Computed values

DFT (PBE) gives MoFeP (space group P-62m) a maximum local moment m_max of 0.28 Bohr magnetons, a magnetization of 0.13 T, an absolute value of the spin polarization at EF of 1 % and an energy by which FM order is favored over the best competing order of 0.0 meV per magnetic atom. r2SCAN meta-GGA gives Li2ZnSiS4 (space group I-4) an ε∞ (r2SCAN) of 4.36. PBE force theorem gives Mn2Co4GaAs (space group P4/mmm) (transition: Curie) a force-theorem Weiss temperature of 903 K, a spin-wave bandwidth (magnetic force theorem) of 622 meV and a spin-wave stiffness constant (magnetic force theorem) of 624 meV Å². G0W0@r2SCAN gives Li2HfN2 (space group P-3m1) (start: r²SCAN) a smallest direct energy gap from single-shot GW with r²SCAN orbitals and eigenvalues of 4.04 eV and a lowest direct bandgap relative to the fundamental bandgap (one-shot GW from r2SCAN) of 0.88 eV. PBE+D3(BJ) predicts that GaBP2 (space group R3m) ((0001) in-plane biaxial strain of +3%) has a mean atomic volume of 16.4 Å³/atom. PySCF (PBE0-D3) predicts that the (CH3)(SiH3)NH molecule on a silicon–germanium surface dimer of (100)-oriented silicon strained by +1% has a molecular adsorption energy (positive if bound) of 1.53 eV, a hydrogen transfer barrier of 0.723 eV, a binding energy for dissociative chemisorption of 2.56 eV and an energy of the intact adsorbate relative to the dissociated state of 1.03 eV. DFT (PBEsol) predicts that w-BN (space group P63mc) (+0.8% biaxial strain in the (11-20) plane) has an electron band mass of 0.41 m_0. r2SCAN+D4, averaged at 300 K predicts that RhI2Br (space group C2/m) has an avg. mh* of 2.82 m_0. r2SCAN meta-GGA gives TiP-type ZrAs a formation energy per atom of -1.33 eV per atom. r2SCAN with independent particles and HSE06's gap, at 589 nm gives Rb2W2O7 (space group P21/c) an optical birefringence at λ = 589 nm (provided ħω is below the direct bandgap) of 0.087 and a n at 589 nm (for ħω < direct Eg) of 2.04. r2SCAN meta-GGA predicts that LiTa(BO3)2 (space group R-3) has a calculated density of 5.15 g/cc, a decomposition energy (negative if stable) of 61 meV per atom and a crystal binding energy relative to isolated atoms of 6.62 eV per atom. r2SCAN+rVV10 predicts that K2Cd3BH4 (space group P3) has a mean atomic volume of 21.3 Å³/atom.